Computed values

At the r2SCAN+U level, monoclinic Ag2MnF5 in C2/c shows a bulk-to-shear modulus ratio of 3.68, a longitudinal wave velocity of 3.81 km/s, a shear wave velocity of 1.70 km/s, a vm of 1.92 km/s, a Debye temperature of 238 K and a theoretical minimum κL of 0.70 W/mK.
At the HSE06 level, the monoclinic La2Rh2In3(100) surface in C2/m (9.4 Å slab) (remark: doubtful: it includes the strain energy of another functional's geometry) shows a specific surface energy of 0.93 J/m².
According to r2SCAN, Y3NiPt2In3 in P-62m has a number of electrons in occupied 4d states per Y atom of 2.1, an occupied Y 4d band center relative to the Fermi level of -2.57 eV, a number of electrons in occupied 3d states per Ni atom of 8.9, an occupied Ni 3d band center relative to the Fermi level of -1.59 eV, a number of electrons in occupied 5d states per Pt atom of 9.0 and an occupied Pt 5d band center relative to the Fermi level of -3.43 eV.
According to r2SCAN, monoclinic Sc2Co2Ge2C in C2/m has a principal component of the electric field gradient at the carbon site of -2.99 ×10²¹ V/m² and an EFG asymmetry (C) of 0.44.